Calculated properties

crystal; symmetry; theory; result
ScGa2AlO6; No. 146; DFT-PBE; "volume of the unit cell (hexagonal axes) 306.0 Å³; number of atoms in the cell 30; volume per atom 10.20 Å³"
Li2CoRuSb2; No. 115; DFT-PBEsol; "volume of the unit cell 104.0 Å³; number of formula units Z 1; volume per atom 17.33 Å³"
Mg3Al2Se6; No. 146; DFT-HSE06; "volume of the unit cell (hexagonal axes) 878.1 Å³; number of atoms in the cell 33"
TaVP2; No. 44; DFT-PBEsol; volume of the unit cell (Z = 2) 114.5 Å³